First-principles data

tetragonal Pd₅Zn₄Al (P4/mmm, no. 123) | BEEF-vdW (remark: doubtful: it includes the strain energy of another functional's geometry) | ΔE_f: -0.6 eV per atom
triclinic CaSc₂MoO₆ (P1, no. 1) | r2SCAN+U | ΔE_f: -3.2 eV per atom
orthorhombic ZrTaSi (Pnma, no. 62) | r²SCAN | ΔE_f: -0.8 eV per atom
Hg5ZnSe2Te4 (P3m1) | vdW-DF3-opt2 | ΔE_f: -0.1 eV per atom